DFT results

orthorhombic ordered Hf1.5Ti1.5Al (Pmm2), SL with (m, n) = (1, 1) by DFT-r2SCAN -> mean Hf–neighbor distance (12 nearest neighbors) 2.983 Å